First-principles data

r²SCAN+rVV10 predicts that a film of gallium arsenide (110) on zirconium oxysulfide (110) has a separation work of 1.22 J/m², a closest atomic contact across the interface of 2.43 Å and an interfacial dipole of 0.21 eV.